Computed values

Compound & Space group & Method & Average volume per atom [A^3/atom] \\
\hline
HfMoN3Nb & P312, #149 & HSE06 & 11 \\
BaCu4S4 & I4/m, #87 & r²SCAN & 19 \\